Calculated properties

Task: estimate the HSE result for In₃VO₇ (Cmcm, #63).
Answer: optical permittivity ε_opt 5.46, real part of the refractive index 2.34, double refraction 0.379, normal-incidence reflectance below the band gap 0.160 and electronic polarizability αe 18.8 Å³ per formula unit